At the HISS level, BiNiO<sub>4</sub> in I4<sub>1</sub>md shows a magnetic moment of 1.00 μB per formula unit.
According to r²SCAN+rVV10, ScMgCsTeSe<sub>2</sub> in Cmcm has a magnetic moment of 0.00 μB per formula unit.
According to r²SCAN, GaMn<sub>4</sub>V<sub>3</sub> in P4/mmm has a magnetic moment of 4.20 μB per formula unit.
At the r²SCAN level, Cu<sub>22</sub>MgCa<sub>6</sub> in I4mm shows a magnetic moment of 0.00 μB per formula unit.
At the PBE level, LiMnF3 in R-3 (remark: not the ground state) shows a magnetic moment of 5.0 μB per formula unit.
At the PBE0 level, rubidium tetrafluoroaurate in P4<sub>2</sub>/m shows a magnetic moment of 0.00 μB per formula unit.
At the r²SCAN level, AlSi<sub>7</sub>C<sub>8</sub> in F-43m shows a magnetic moment of 0.00 μB per formula unit.
According to HSEsol, AuNa<sub>2</sub>As in Cmcm has a magnetic moment of 0.00 μB per formula unit.
At the r²SCAN level, Nb<sub>14</sub>TaHf in Cmmm shows a magnetic moment of 0.00 μB per formula unit.
At the r²SCAN+rVV10 level, In<sub>2</sub>AsSeI in Pmn2<sub>1</sub> shows a magnetic moment of 0.00 μB per formula unit.
At the HSE06+D3 level, La<sub>2</sub>I<sub>3</sub>Cl<sub>3</sub> in P-6 shows a magnetic moment of 0.00 μB per formula unit.
At the r²SCAN level, KGe<sub>2</sub>N<sub>3</sub> in Cmc2<sub>1</sub> shows a magnetic moment of 0.00 μB per formula unit.